formula, space group, system, theory, remark, result, measured
Ti3Ga2Al, Cmmm, "(110) surface, ending in half a plane of Al over Ti", r²SCAN, -, surface energy 1.93 J/m2, -
rhombohedral Cr8FeS16Zn3, "R3m, No. 160", evaluated at temperature T = 300 K, r²SCAN, -, cubic forces at classical thermal displacements percent of harmonic 17; four phonon percent of heat carrying phonons scattering 8; tunnelling percent of conductivity 3, -
orthorhombic FeNi3, "Pnma, No. 62", -, r²SCAN, -, site moments (Fe) 3.04 μB, FeNi3 (phase not stated): ordered moment 2.91 μB (for Fe)
Sr-terminated SrHfO3(101) with a Pd(111) overlayer, -, -, r²SCAN+rVV10, -, spacing 2.39 Å, -
trigonal Ba3Ge6N4O9, "P3, No. 143", -, r²SCAN, -, electronic permittivity 3.46; ionic permittivity 7.24; refractive index 1.86; birefringence 0.034; reflectance below the gap 0.090; electronic polarisability 36.9 Å³ per formula unit, -
"Sn(110) [I4_1/amd]/PrMg2(111) [Fd-3m] junction, coincidence cell 4", -, -, r²SCAN+rVV10, -, work of separation 2.25 J/m²; shortest distance across 2.90 Å; contact potential 1.22 eV, -
tetragonal Ba2O8Si2Ti, "P4bm, No. 100", H_i defect, HSE06, -, transition level above valence band (+1/0) 4.00 eV; transition level below conduction band (+1/0) 1.84 eV; transition level above valence band (0/-1) 4.65 eV; transition level below conduction band (0/-1) 1.20 eV, -
monoclinic Ga2(HPO3)3·4H2O, "P2_1, No. 4", -, r²SCAN, -, mean Bader basin volume (Ga) 6.7 Å³; mean Bader basin volume (H) 4.1 Å³; mean Bader basin volume (P) 3.6 Å³; mean Bader basin volume (O) 16.1 Å³, -
La3Zn3Al, C2/m, -, r²SCAN, -, interband ε2 (3 eV) 8.8; interband ε2 (5 eV) 5.9, -
tetragonal Ga2GeS, "I-42d, No. 122", -, r²SCAN, -, "rms displacement at 298 K (Ga, c) 0.101 Å; rms displacement at 298 K (Ga, perpendicular to c) 0.101 Å; rms displacement at 298 K (Ge, c) 0.094 Å; rms displacement at 298 K (Ge, perpendicular to c) 0.094 Å; rms displacement at 298 K (S, c) 0.091 Å; rms displacement at 298 K (S, perpendicular to c) 0.090 Å", -
monoclinic Co2F7, "C2/c, No. 15", -, r²SCAN+U, -, energy of formation -1.84 eV/atom, -
orthorhombic K2MgSb2Sr, "Pmc2_1, No. 26", -, r²SCAN+rVV10, -, volume 33.3 Å³/atom, -
monoclinic Ir2RuSc8, "C2/m, No. 12", -, r²SCAN, -, mean Bader charge (Sc) 1.34 e; mean Bader charge (Ru) -3.69 e; mean Bader charge (Ir) -3.51 e, -
triclinic C28H20CuN6O8S2, "P-1, No. 2", -, r²SCAN+rVV10, -, magnetisation 0.017 T, -
monoclinic AlGa2In3P6, "Pm, No. 6", -, WC+SOC, -, calculated smallest direct gap 1.030 eV, -
cubic strontium titanate, -, -, r²SCANh, -, net moment 0.00 μB/atom, -
tetragonal NbPt3, "I4/mmm, No. 139", (001)-plane biaxial strain: +1.2%, LDA, "doubtful: the average over energy may be far from the value at the Fermi level itself, and can even change the other way", density of states within about 0.2 eV of the Fermi level 0.516 states/eV per atom, -
hexagonal Al4Ge2La3, "P-62m, No. 189", -, LDA, -, energy of formation -0.60 eV/atom, -
orthorhombic lithium metaborate dihydrate (LiB(OH)4), "Pbca, No. 61", -, r²SCAN, -, gap slope with pressure 125 meV/GPa; calculated gap slope with log volume -5.05 eV; calculated least direct gap slope with log volume -5.05 eV; hydrostatic bulk modulus 40.4 GPa, -
Pr(0001) [P6_3/mmc]/BaO2(001) [I4/mmm] junction, -, -, r²SCAN+rVV10, -, shortest distance across 2.27 Å; interface dipole 1.59 eV, -
Pd2CuIn, P4/mmm, -1% biaxial strain in the (110) plane, r²SCAN, -, "density of states within about 0.2 eV of the Fermi level 0.203 states/eV per atom; mean Fermi velocity 6.473 10⁵ m/s; energy relative to the unstrained cell 2.315 meV/atom; mean in-plane stress, positive in tension -2.409 GPa", -
trigonal CaO6TeV, "P-31c, No. 163", -, r²SCAN shifted to the HSE06 gap, -, refractive index at long wavelengths 1.95; electronic permittivity 3.81; refractive index at 589 nm 2.01; birefringence at long wavelengths 0.165; birefringence at 589 nm 0.196; Abbe number 20, -
monoclinic ordered Sc0.5In0.25Al0.25N, "C2/m, No. 12", -, PBEsol, -, lowest optical phonon at the zone centre (negative if imaginary) 149.8 cm⁻¹; mean electronic relative permittivity 8.442; mean lattice thermal conductivity at 300 K 8.367 W/(m K); mean lattice thermal conductivity at 300 K with a single isotope of each element 8.371 W/(m K); long-wavelength refractive index (mean over directions) 2.905, -
triclinic Cl6Rb3Ti, "P-1, No. 2", -, r²SCAN+U+rVV10, -, hole mass (at 7° from the normal to the bc plane) 8.7 m_e; hole mass (at 4° from [01−1]) 9.1 m_e, -
monoclinic C8H8N2S2, "P2_1/c, No. 14", -, r²SCAN+rVV10 shifted to the HSE06 gap, -, refractive index at 589 nm (at 21° from a) 1.72; refractive index at 589 nm (along b) 2.18; refractive index at 589 nm (at 14° from c) 2.26, -
orthorhombic Cu2PtZn8, "Imm2, No. 44", -, r²SCAN, -, calculated band gap with spin-orbit coupling 0.00 eV, -
Mn2CrS6, C2/m, -, r²SCAN+rVV10, -, resistivity times mean free path along worst axis 99.9 ×10⁻¹⁶ Ω m²; spin polarisation of current 65 %, -
tetragonal ScSn2Zr3, "P-4m2, No. 115", -, HSE03, -, calculated band gap 0.00 eV, -
rhombohedral CeK4Te8Y3, "R-3m, No. 166", -, r²SCAN+rVV10, -, calculated band gap 0.95 eV, -
Zr4Ir3Pt, Pm, -, r²SCAN, -, volume 18.6 Å³/atom, -
orthorhombic Al3Cu2Mn2, "Cmmm, No. 65", -, r²SCAN, -, field gradient Vzz (Mn) 5.62 ×10²¹ V/m²; field gradient's asymmetry (Mn) 0.06; quadrupole coupling size (Mn) 44.8 MHz; highest NQR line (Mn) 13.4 MHz; field gradient Vzz (Cu) 2.45 ×10²¹ V/m²; field gradient's asymmetry (Cu) 0.12, -
hexagonal molybdenum disulfide (MoS2), "P-6m2, No. 187", -, r²SCAN+rVV10 and r²SCAN, -, hole Frohlich coupling 0.010; hole polaron binding 0.50 meV; hole polaron mass 0.85 m_e; mean longitudinal polar phonon 49 meV, -